DFT results

Task: estimate the r2SCAN+D3(BJ) result for Bi4SeS2Te3 [Pm, #6].
Answer: unit cell volume 616.6 Å³ and number of atoms in the cell 20